Calculated properties

| Compound | Space group | Theory | Conventional cell volume [Å³] | Number of atoms in the cell |
|---|---|---|---|---|
| PtGaAlO5 | P-1 | DFT-r2SCAN | 774.4 | 80 |
| ordered ScMn2Si0.5Ge0.5C | Amm2, #38 | r2SCAN+rVV10 | 259.3 | 20 |